DFT results

When beta-RuP4 in P-1 is calculated with LDA (remark: doubtful: it includes the strain energy of another functional's geometry), the energy of formation is -0.5 eV/atom.
When TiSe in P-6m2, hexagonal (on the lattice of ZrSe) is calculated with GGA-PBEsol, the bulk modulus is 56 GPa.
When KN3 in P4/mmm, tetragonal is calculated with r²SCAN, the mean electron mass is 0.71 m_e.
When the Zr4CuAs (101) surface in P4/mcc, tetragonal (4.1 Å film) is calculated with GGA-PBEsol, the work function is 3.7 eV.
We ran r²SCAN on Sr12Ag6Al in Im-3, cubic and found that its elastic constant (C11) is 34.1 GPa, its elastic constant (C12) is 13.5 GPa and its elastic constant (C44) is 9.0 GPa.
When a random solid solution of Cu0.5Ni0.5Nb2O6 in Pbcn, orthorhombic is calculated with HSE, the calculated band gap is 3.3 eV.
We ran r²SCAN on Pd2HfSn in Pmmn, orthorhombic and found that its mean interband ε2 from 800 to 2500 nm is 26.
When PdCu6 in R-3m is calculated with r²SCAN, the mean Bader charge (Pd) is -0.40 e and the mean Bader charge (Cu) is 0.07 e.
We ran r²SCAN on HfCoPt2 in P4/mmm and found that its elastic constant (C11) is 318 GPa, its elastic constant (C12) is 160 GPa, its elastic constant (C13) is 160 GPa, its elastic constant (C33) is 375 GPa, its elastic constant (C44) is 124 GPa and its elastic constant (C66) is 166 GPa.
We ran r2SCAN+rVV10 with HSE06 band edges on a P-site vacancy (V_P) in In7GaP8 in F-43m, cubic (site 16e at 0.88 0.88 0.88) and found that its transition level above valence band (+1/0) is 0.98 eV, its transition level below conduction band (+1/0) is 0.42 eV, its transition level above valence band (0/-1) is 1.03 eV and its transition level below conduction band (0/-1) is 0.38 eV.
When MgMnSnO4 in Imma, orthorhombic is calculated with r2SCAN+U, the elastic constant (C11) is 207 GPa, the elastic constant (C12) is 81.4 GPa, the elastic constant (C13) is 115 GPa, the elastic constant (C22) is 286 GPa, the elastic constant (C23) is 118 GPa and the elastic constant (C33) is 196 GPa.
When CoRh2Pt9 in P4/mmm, tetragonal is calculated with r²SCAN, the sizes of spin moments (with spin-orbit coupling, Co) is 2.31 μB and the sizes of spin moments (with spin-orbit coupling, Rh) is 0.09 μB.
When MgZn2N2 in P-3m1 is calculated with rev-vdW-DF2, the energy of formation is -0.3 eV/atom.
We ran r²SCAN on Hf3FeGa3Ge2 in P-62m, hexagonal and found that its calculated band gap is 0.0 eV.
We ran r²SCAN on melt-quenched amorphous Co73Mo11B16 (remark: a learned potential made the glass) and found that its density is 8.706 g/cm³, its mean coordination is 12.125, its mean bond length is 2.464 Å and its formation energy is 0.096 eV/atom.
When S substituting for N (site 2 of 2) in Hf8CN4 in R-3m (1 in 8) is calculated with HSE, the density of states within about 0.4 eV of the Fermi level is 0.355 states/eV per atom.
We ran derived from AMSET without the carriers' screening of phonons (r2SCAN's bands fitted to HSE06's, with spin-orbit coupling), and from the phonons' Boltzmann equation (r2SCAN+rVV10) on Cd4Te2SeS in I-42m, tetragonal and found that its peak figure of merit with electrons at 900 K for the lattice scaled from 300 K is 0.406.
When the CsK2As (111) surface in Fm-3m, cubic is calculated with r2SCAN+rVV10, the surface ionization energy is 1.8 eV.
We ran r2SCAN+rVV10 on RbCu2NbSe2S2 in Ama2, orthorhombic and found that its density is 4.44 g/cm³ and its cohesive energy is 4.34 eV/atom.
We ran r²SCAN on amorphous La66Hf22Ti12 oxide (remark: a learned potential made the glass) and found that its static dielectric constant is 24.827.
When MgZrCoRh in P-42m is calculated with GGA-PBEsol, the energy of formation is -0.4 eV/atom.
We ran r²SCAN on CaPd4Si3 in P4/mmm, tetragonal (remark: metallic, and in good metals electrons carry most of the heat) and found that its bulk over shear modulus is 3.17, its longitudinal sound speed is 5.25 km/s, its transverse sound speed is 2.47 km/s, its mean sound speed is 2.78 km/s, its Debye temperature is 325 K and its minimum lattice thermal conductivity is 0.87 W/(m K).
We ran r2SCAN+rVV10 on BaCaBi in I4/mmm, tetragonal and found that its elastic constant (C11) is 56.0 GPa, its elastic constant (C12) is 21.3 GPa, its elastic constant (C13) is 11.8 GPa, its elastic constant (C33) is 67.7 GPa, its elastic constant (C44) is 16.3 GPa and its elastic constant (C66) is 34.4 GPa.
We ran r²SCAN on Ba6Mg23 in Fm-3m, cubic (element: Ba) and found that its mean binding energy of the Ba is 1.83 eV, its swelling with the Ba, against the emptied crystal is 16.6 % and its energy above rivals with all the Ba removed is 372 meV per atom.